DFT results

crystal, symmetry, case, functional, remark, result
C4H10CuN12, No. 14, -, r²SCAN+rVV10, -, bulk over shear modulus 2.16; longitudinal sound speed 4.46 km/s; transverse sound speed 2.39 km/s; mean sound speed 2.66 km/s; Debye temperature 389 K; minimum lattice thermal conductivity 1.2 W/(m K)
C2 Sb1 Sc3, No. 194, -, DFT-r2SCAN, -, magnetisation 0.019 T; spin polarisation at Fermi level -40 %
Lu2 O7 V2, No. 1, -, r²SCAN+U, -, isochoric specific heat at 298 K 0.373 J/(g K)
Bi1 Cs1 F6, No. 148, interstitial H atom, r²SCAN with HSE06 band edges, -, transition level above valence band (+1/0) 3.58 eV; transition level below conduction band (+1/0) 1.81 eV; transition level above valence band (0/-1) 4.66 eV; transition level below conduction band (0/-1) 0.74 eV
C6 Cl10, No. 14, -, r²SCAN+rVV10, -, formation energy -0.09 eV per atom
K2 Pd1 Se1 Te1, No. 44, -, r²SCAN+rVV10, -, volume 29.2 Å³ per atom
Rb6Ge2O7, P21/c, -, DFT-r2SCAN, -, gap slope with pressure 107 meV/GPa; computed gap slope with log volume -3.99 eV; computed least direct gap slope with log volume -3.99 eV; hydrostatic bulk modulus 37.3 GPa
Ti3Al(10-10) on a Ti(10-10) substrate, -, -, r²SCAN+rVV10, -, work of separation 4.81 J/m²; shortest distance across 2.87 Å; contact potential -0.387 eV
Cu4 Ge3 La2 Pt1, No. 115, -, DFT-r2SCAN, -, mean Bader basin volume (La) 21.1 Å³; mean Bader basin volume (Pt) 22.2 Å³; mean Bader basin volume (Cu) 14.4 Å³; mean Bader basin volume (Ge) 19.6 Å³
α-BaZn2As2, No. 62, "(101) facet, outermost layer As, subsurface Zn, from the bulk band edges", DFT-r2SCAN, -, surface electron affinity 3.62 eV
Ag2 Cl6 Ir1 Rb1, No. 148, -, r²SCAN+rVV10 shifted to the HSE06 gap, -, onset of direct absorption at 1 per μm 3.79 eV; computed onset above band gap 0.09 eV; onset of direct absorption at 10 per μm 5.52 eV; direct absorption at 589 nm 0.00 per μm; efficiency of an ideal solar cell 0.5 μm thick by direct absorption 0.3 %
Fe1 O12 P4, No. 2, -, r²SCAN+U, -, mean Bader basin volume (Fe) 7.4 Å³; mean Bader basin volume (P) 2.9 Å³; mean Bader basin volume (O) 16.3 Å³
In3 Na4 O8 Ru1, No. 166, -, DFT-HSE06, -, computed band gap 1.80 eV
Sc3Hf2N4, R-3m, -, r²SCAN-L, -, computed band gap 0.00 eV
Be1 Te4 Ti1 Tl2, No. 42, -, DFT-r2SCAN, -, density 6.554 g/cm³; mean distance to the nearest neighbour 2.725 Å; lattice constant a 12.18 Å; lattice constant b 12.25 Å; lattice constant c 19.90 Å; mean distance from the Ti site to its 4 nearest neighbours 2.626 Å
Li2 O3 Ta1, No. 12, -, r²SCAN + spin-orbit coupling, -, valence spin splitting 0.00 meV; valence spin splitting coefficient α 0.00 eV Å; conduction spin splitting 0.00 meV; conduction spin splitting coefficient α 0.00 eV Å
B1 Rh4 Si1, No. 15, -, DFT-r2SCAN, -, mean Bader basin volume (Rh) 16.0 Å³; mean Bader basin volume (Si) 8.4 Å³; mean Bader basin volume (B) 6.6 Å³
AgAs2O6, C2/m, -, DFT-r2SCAN, -, mean electron effective mass 1.40 electron masses
Ga1 In1 O4 Zn1, No. 10, "complex formed by Al on the Zn site and a vacant O site, ordered alloy", DFT-r2SCAN, -, binding energy (positive if they attract) (Al_Zn(+1) + v_O(+2) → Al_Zn–v_O(+3)) -0.84 eV; binding energy (positive if they attract) (Al_Zn(+1) + v_O(0) → Al_Zn–v_O(+1)) -0.41 eV
Co2 Ni1, No. 63, "(100) facet, outermost layer a half-occupied layer of Ni, subsurface Co", DFT-r2SCAN, -, tensile surface stress averaged over directions 1.6 N/m
O9 P2 Sr2 Ti1, No. 9, "antisite Ti on the Sr sublattice, Wyckoff site 4a, x = 0, y = 0.38, z = 0.5", DD-RSH-CAM, further charges may be stable, transition level above valence band (+1/0) 5.36 eV
ν-EuBO3, -, -, DFT-r2SCAN, -, elastic constant (C45) 0.5 GPa; elastic constant (C46) -3.4 GPa; elastic constant (C56) -8.7 GPa
Be3 Mg1 S3 Se1, No. 156, -, r²SCAN+SOC, -, volume 17.1 Å³ per atom
O6 Pt3 Sr1, No. 65, -, DFT-HSE06, -, computed least direct gap 0.95 eV
Ag3 Ca6 Pd1, No. 11, -, DFT-r2SCAN, -, volume 29.6 Å³ per atom
Zr2N2O, I4/mmm, "+3% biaxial strain in the (100) plane, other dimensions held", DFT-PBEsol, -, lowest optical phonon at the zone centre (negative if imaginary) 194.0 cm⁻¹; mean electronic relative permittivity 5.934; long-wavelength refractive index (mean over directions) 2.436
Cu2 Li2 S4 Ti1, No. 121, -, r²SCAN shifted to the HSE06 gap, -, refractive index at long wavelengths 2.36; electronic permittivity 5.55; refractive index at 589 nm 2.54; birefringence at long wavelengths 0.211; birefringence at 589 nm 0.278; Abbe number 8.8
As1 I2 Y2, No. 164, -, r²SCAN+rVV10, -, nearest neighbours (Y–As) 2.85 Å; nearest neighbours (Y–I) 3.13 Å
Ni1 Sc1 Sn1, No. 62, -, DFT-r2SCAN, -, nearest neighbours (Ni–Sn) 2.52 Å; nearest neighbours (Sc–Ni) 2.89 Å
NaTiPoTe, R-3m, -, r²SCAN+SOC, -, computed band gap 0.00 eV
Au2 Ru1 Y5, No. 55, -, DFT-r2SCAN, -, volume 25.1 Å³ per atom
Hf1 Ni1 Si3 Zr1, No. 38, -, DFT-HSE06, -, computed band gap 0.00 eV